Computed values

BaMgRu₂O₈ (P3̄, no. 147) by r²SCAN → electron density of states mass 11 m_e, effective density of conduction states at 300 K 8.7e+20 per cm³, distance to the next conduction band of its spin 0.02 eV, hole mass 33 m_e, hole density of states mass 29 m_e, effective density of valence states at 300 K 3.9e+21 per cm³
Cs₄Na₂BiSb (P6̄m2, no. 187) by r2SCAN+rVV10 → electron density of states mass 0.17 m_e, effective density of conduction states at 300 K 1.8e+18 per cm³, distance to the next conduction band 1.41 eV, hole mass 3.4 m_e, hole density of states mass 8.7 m_e, effective density of valence states at 300 K 6.4e+20 per cm³
KHoSiS₄ (P2₁, no. 4) by r²SCAN → electron density of states mass 2.3 m_e, effective density of conduction states at 300 K 8.8e+19 per cm³, distance to the next conduction band 0.38 eV, hole mass 2.0 m_e, hole density of states mass 3.7 m_e, effective density of valence states at 300 K 1.8e+20 per cm³
C₆H₁₁Cl₃O₂ (P2₁, no. 4) by r2SCAN+rVV10 → electron density of states mass 12 m_e, effective density of conduction states at 300 K 1.1e+21 per cm³, distance to the next conduction band 0.04 eV, hole mass 15 m_e, hole density of states mass 8.4 m_e, effective density of valence states at 300 K 6.1e+20 per cm³
Rb₆BaBr₈ (Fm3̄m, no. 225) by r2SCAN+rVV10 → electron density of states mass 0.40 m_e, effective density of conduction states at 300 K 6.3e+18 per cm³, distance to the next conduction band 0.71 eV, hole mass 9.2 m_e, hole density of states mass 12 m_e, effective density of valence states at 300 K 9.8e+20 per cm³
La₂PuO₆ (Immm, no. 71) by r²SCAN → electron density of states mass 1.3 m_e, effective density of conduction states at 300 K 3.7e+19 per cm³, distance to the next conduction band of its spin 0.53 eV, distance to the conduction bottom of the other spin 1.31 eV, hole mass 5.3 m_e, hole density of states mass 6.9 m_e
PbCdZnF₆ (P3̄1c, no. 163) by r²SCAN → electron density of states mass 0.63 m_e, effective density of conduction states at 300 K 1.2e+19 per cm³, distance to the next conduction band 0.82 eV, hole mass 1.4 m_e, hole density of states mass 2.1 m_e, effective density of valence states at 300 K 7.6e+19 per cm³
Ba₂ZrTiO₆ (Fm3̄m, no. 225) by r²SCAN → electron density of states mass 2.7 m_e, effective density of conduction states at 300 K 1.1e+20 per cm³, distance to the next conduction band 0.00 eV, hole mass 2.0 m_e, hole density of states mass 6.8 m_e, effective density of valence states at 300 K 4.4e+20 per cm³
Mn₃PtS₈ (R3̄m, no. 166) by r2SCAN+rVV10 → electron density of states mass 1.8 m_e, effective density of conduction states at 300 K 5.8e+19 per cm³, distance to the next conduction band of its spin 0.06 eV, hole mass 1.3 m_e, hole density of states mass 3.9 m_e, effective density of valence states at 300 K 1.9e+20 per cm³
Zr3Br4Cl2 (P3m1) by r2SCAN+rVV10 → electron density of states mass 2.4 m_e, effective density of conduction states at 300 K 9e+19 per cm³, distance to the next conduction band 0.04 eV, hole mass 0.70 m_e, hole density of states mass 1.6 m_e, effective density of valence states at 300 K 5e+19 per cm³
RbCrSn₂Cl₈ (P1̄, no. 2) by r2SCAN+U+rVV10 → electron density of states mass 10 m_e, effective density of conduction states at 300 K 8.1e+20 per cm³, distance to the next conduction band of its spin 0.10 eV, hole mass 2.6 m_e, hole density of states mass 4.4 m_e, effective density of valence states at 300 K 2.3e+20 per cm³
Y₂SiBr₂ (P3̄m1, no. 164) by r2SCAN+rVV10 → electron density of states mass 1.1 m_e, effective density of conduction states at 300 K 2.7e+19 per cm³, distance to the next conduction band 2.53 eV, hole mass 1.1 m_e, hole density of states mass 2.4 m_e, effective density of valence states at 300 K 9.6e+19 per cm³